Computed values

compound; space group; method; result
Sc4AlInN6; Pmmn; PET-MAD-S 1.6 (machine-learned potential); cell volume V (24 atoms) 266.0 Å³
Ga5As2Sb3; R-3m; DFT (PBEsol); "cell volume V (hexagonal axes) 640.2 Å³; number of formula units Z 3"
FeCo; P-6m2; EAM (force field); cell volume V (2 atoms) 22.52 Å³
MgAlSbTe; Pca21; r²SCAN+rVV10; cell volume V (Z = 8) 999.0 Å³
Hf2SnSe4Te2; C2/m; r²SCAN+D3(BJ); "cell volume V 503.6 Å³; number of formula units Z 2"
Y2SnC; R-3m; HSE06 hybrid DFT; "cell volume V (hexagonal axes) 268.2 Å³; number of formula units Z 3"
La6Os6Cu2Br3; P3m1; DFT (PBE); "cell volume V (Z = 1) 465.1 Å³; volume per atom 27.36 Å³"
Ag3PSe4; P-43m; PET-OMAD-S (machine-learned potential); cell volume V (Z = 1) 194.5 Å³
Li3Al2CrO6; C2/m; r²SCAN+U; cell volume V (24 atoms) 198.5 Å³
Sc3Pd2Zn3; P-62m; r²SCAN+D3(BJ); cell volume V (Z = 1) 140.8 Å³
Hg2SSe; Cm; PET-MAD-S 1.6 (machine-learned potential); "cell volume V 670.6 Å³; number of formula units Z 6"
Na2H4NiSe2O10; P-1; DFT (PBE); cell volume V (19 atoms) 212.7 Å³
Co2TeO6; P42/mnm; r²SCAN+U; "cell volume V (Z = 2) 172.4 Å³; volume per atom 9.580 Å³"
NbTa3O8; C2/m; DFT (PBEsol); "cell volume V 280.3 Å³; number of formula units Z 2"
CdI2-type CoBr2; -; vdW-DF-cx; cell volume V (3 atoms) 69.33 Å³
RuCoNi2Al6; P3m1; DFT (PBEsol); "cell volume V 139.3 Å³; number of atoms in the cell 10"